Computed values

Crystal; Symmetry; Method; Result
Ba3Hg2; P4/mbm, tetragonal; r²SCAN; "conventional cell volume 418.6 Å³; number of formula units Z 2; volume per atom 41.86 Å³"
beryllium aluminate; Pnma, orthorhombic; RPBE; conventional cell volume (Z = 4) 240.0 Å³